Simulation summary

DFT-HSE06 predicts that CuAu-ordered copper indium diselenide has a cell volume V (4 atoms) of 99.32 Å³.